Computed values

compound & symmetry & theory & result \\
\hline
MgCd3S4 & P3m1 & DFT (r2SCAN) & unit cell volume (8 atoms) 197.8 Å³ \\
ZrY$_2$GeSe$_6$ & C2/m, monoclinic & r2SCAN+rVV10 & unit cell volume (20 atoms) 527.6 Å³ \\
zinc germanium dinitride & Pmn2$_1$, orthorhombic & AM05 & unit cell volume (Z = 2) 93.07 Å³; volume per atom 11.63 Å³ \\
ZrSi5C3Ge3 & Pm & DFT (PBEsol) & unit cell volume (Z = 1) 183.3 Å³; volume per atom 15.27 Å³ \\
ordered GaP$_{0.75}$Sb$_{0.25}$ & Amm2, orthorhombic & GFN1-xTB (tight binding) & unit cell volume (16 atoms) 382.8 Å³ \\
NbBiPb$_2$O$_6$ & P4/mmm, tetragonal & DFT (PBE) & unit cell volume (Z = 1) 156.2 Å³; volume per atom 15.62 Å³ \\
NiYLi$_3$Si$_2$ & P4/nmm, tetragonal & DFT (PBE) & unit cell volume 242.5 Å³; number of formula units Z 2; volume per atom 17.32 Å³ \\
Al$_7$Cr$_4$Nb & P4/mmm, tetragonal & DFT (r2SCAN) & unit cell volume (Z = 1) 179.4 Å³ \\
Os$_2$YP$_2$ & I4/mmm, tetragonal & HSE12s & unit cell volume (10 atoms) 155.0 Å³; volume per atom 15.50 Å³ \\
InNi$_4$Gd & F$\bar{4}$3m, cubic & DFT (PBEsol) & unit cell volume (Z = 4) 338.2 Å³ \\
MgSc2Zr & P4/mmm & DFT (r2SCAN) & unit cell volume 95.23 Å³; number of atoms in the cell 4 \\
Al$_2$CuSc & P4/mmm, tetragonal & OFR2 & unit cell volume (4 atoms) 63.70 Å³; volume per atom 15.93 Å³ \\
BeHgS$_2$ & P3m1, trigonal & PET-OMat-S (machine-learned potential) & unit cell volume (Z = 1) 80.08 Å³; volume per atom 20.02 Å³ \\
Mg$_5$SSe$_4$ & Immm, orthorhombic & DFT (PBEsol) & unit cell volume 392.7 Å³; number of formula units Z 2 \\
ZrNb2Ru3 & P4/mmm & DFT (r2SCAN) & unit cell volume 97.86 Å³; number of formula units Z 1; volume per atom 16.31 Å³ \\
SnTiPb$_2$O$_6$ & P4/mmm, tetragonal & DFT (r2SCAN) & unit cell volume 128.8 Å³; number of formula units Z 1 \\